PdCrTaO6 [P42nm]; r2SCAN+U shifted to the HSE06 gap; refractive index at long wavelengths: 2.64; electronic permittivity: 6.95; refractive index at 589 nm: 2.95; birefringence at long wavelengths: 0.149; birefringence at 589 nm: 0.150; onset of direct absorption at 1 per μm: 2.14 eV